Computed values

We ran r²SCAN+rVV10 with HSE06 band edges on the N self-interstitial in thorium nitride iodide (P4/nmm, #129) and found that its transition level ε(+1/+3) measured from the VBM is 0.99 eV, its transition level ε(+1/+3) measured down from the CBM is 2.73 eV, its transition level ε(0/+1) measured from the VBM is 1.32 eV, its donor ionization energy (0/+1) is 2.39 eV, its acceptor ionization energy (−1/0) is 1.35 eV and its transition level ε(−1/0) measured down from the CBM is 2.37 eV. When F on S's site in Mg4Se3S (Pmn21) is calculated with DD-RSH-CAM, the transition level ε(0/+1) measured from the VBM is 3.64 eV, the donor ionization energy (0/+1) is 1.18 eV, the acceptor ionization energy (−1/0) is 3.94 eV and the transition level ε(−1/0) measured down from the CBM is 0.87 eV.